First-principles data

Compound; Symmetry; Theory; Result
TiAlAs2; Pmn21; PET-MAD, harmonic, on a structure that the potential relaxed and DFT didn't; "ratio of the lowest phonon gap's upper edge to its lower (1 if there is no gap) by a learned potential 1.08; zero-point energy by a learned potential 39.7 meV per atom; vibrational entropy at 298 K by a learned potential 113.2 J/(mol K)"
Ni13Ga9 with In substituted for 2 of the 9 Ga atoms; -; r2SCAN meta-GGA; "volume change on forming from the elements -15.0 %; heat of formation -0.312 eV/atom; energy above competing phases 0.028 eV/atom"